{"compound": "orthorhombic ZnGaON", "space_group": "Pca2_1, no. 29", "system": "O antisite on the N site, in equilibrium with the host's decomposition products", "method": "r2SCAN with HSE06 band edges", "charge-state +1 formation energy (E_F at the VB maximum) [eV]": -1.85}